According to r2SCAN+rVV10, AlN(11-20) with a Hf5Si3(10-10) overlayer (remark: this method failed a lab check: work of separation) has an interface separation energy of 3.00 J m⁻².

At the HSE06 level, orthorhombic F2InMnO4 (Cmme) shows a calculated energy gap of 3.31 eV.

At the HSE06 level, monoclinic GaHPo (Cm) shows a calculated minimum direct band gap of 1.65 eV, a calculated E_gap with SO coupling of 0.77 eV and a calculated lowest direct energy gap with spin–orbit effects of 0.94 eV.

At the r2SCAN+rVV10 level, orthorhombic PSbSnZn (I212121) shows a B/G ratio of 1.84, a compressional wave velocity of 4.44 km s⁻¹, a vt of 2.49 km s⁻¹, an average acoustic velocity of 2.77 km s⁻¹, a Debye temperature of 277 K and a κL,min of 0.59 W/(m K).

At the HSEsol level, rhombohedral BeMg3S2Te2 (R3m) shows a calculated minimum vertical band gap of 2.291 eV and a directional harmonic mean hole mass ⟨1/mh*⟩⁻¹ of 0.438 m_e.

At the PBEsol level, a (010) slab of monoclinic O4WZn (P21/c) (11.7 Å thick) shows a surface ionisation energy of 7.44 eV.

At the r2SCAN+U level, hexagonal Cl3NiTl (P63/mmc) shows a Weiss temperature θW of -31 K.

According to r2SCAN, the (101) surface of L10 PdZn (P4/mmm) (ending in PdZn over PdZn) has a surface formation energy of 1.34 J m⁻².

According to r2SCAN, tetragonal Ag2GeMgTe4 (I-4) has a bulk modulus K of 42 GPa.

According to r2SCAN, a random substitutional alloy of V3Si0.5Ga0.5 (Pm-3n) has an average vanadium–silicon nearest-neighbour (NN) separation of 2.62 angstrom and an average vanadium–gallium nearest-neighbour (NN) separation of 2.67 angstrom.

At the r2SCAN+rVV10 level, cubic GeTe(111) with a Bi2Se3(0001) overlayer shows an interface separation energy of 0.42 J m⁻² and a minimum distance across the interface d_min of 3.15 angstrom.

According to PBEsol, Zn5S3SeTe (Imm2) has a softest optical mode frequency at q = 0 (negative if unstable) of 47.47 1/cm.